Task: estimate the r²SCAN result for CuSi [Immm] (at 7.5 gigapascals).
Answer: distance from Cu to its farthest first-shell neighbor 2.682 angstrom and relative change in volume ΔV/V_0 -5.269 %